First-principles data

NaLiMgSiTe4 (space group I-4) was studied in r²SCAN+rVV10, where its magnetic moment equals 0.00 μB per formula unit.

Ca6Zn2N (space group P21/c) was studied in r2SCAN, where its magnetic moment equals 0.46 μB per formula unit.

ORaSeZn (space group Cmcm) was studied in r2SCAN, where its magnetic moment equals 0.00 μB per formula unit.

CsHfO3Rb (space group Cmcm) was studied in r²SCAN+rVV10, where its magnetic moment equals 0.00 μB per formula unit.

MgO6Pb2Te (space group R-3) was studied in r2SCAN, where its magnetic moment equals 0.00 μB per formula unit.

CaPb7Al16Te32 (space group I422) was studied in HSEsol, where its magnetic moment equals 0.00 μB per formula unit.

Within PBE, CsZn2AlTe4 (space group P2) is found to have a magnetic moment of 0.00 μB per formula unit.

CNYZr (space group R3m) was studied in r2SCAN, where its magnetic moment equals 0.00 μB per formula unit.